Calculated properties

At the r2SCAN+rVV10 level, KThCl5 (C2/c) shows a conventional cell volume of 924.3 Å³ and a number of formula units Z of 4. According to WC, CaCd4Zn2 (I4/mmm) has a cell volume V of 278.9 Å³, a number of formula units Z of 2 and a volume per atom of 19.92 Å³. According to r2SCAN+U, ZrMoO4 (C2/m) has a conventional cell volume (Z = 2) of 147.2 Å³. At the r2SCAN meta-GGA level, NpO(AsO4) (C2/c) shows a unit cell volume (Z = 4) of 449.4 Å³ and a volume per atom of 16.05 Å³. At the DFT (PBEsol) level, Au2CuAl (Cmmm) (remark: doubtful: it relaxed to a cell whose proportions differ from the given one's by over 8%) shows a volume of the conventional unit cell of 119.8 Å³ and a number of atoms in the cell of 8. According to CHGNet 0.3.0 (machine-learned potential), CuBi (P63/mmc) has a unit-cell volume (4 atoms) of 86.99 Å³. According to r2SCAN meta-GGA, Co2B (dicobalt boride) (I4/mcm) has a cell volume V (12 atoms) of 103.1 Å³. According to r2SCAN+D4, CuF2 (Pbca) has a unit cell volume of 129.7 Å³ and a number of atoms in the cell of 12. According to r2SCAN+rVV10, Zn2Sn2As3P (Cc) has a unit cell volume of 776.3 Å³ and a number of formula units Z of 4. At the r2SCAN meta-GGA level, A15 Nb3Pb shows a unit-cell volume (8 atoms) of 155.1 Å³. At the PET-OMat-S (machine-learned potential) level, CdZnSeTe (P3m1) shows a volume of the conventional unit cell of 118.9 Å³, a number of formula units Z of 1 and a volume per atom of 29.72 Å³. At the rigid-ion Morse (force field) level, SnSiGeO6 (P1) shows a volume of the unit cell of 145.9 Å³, a number of formula units Z of 1 and a volume per atom of 16.22 Å³.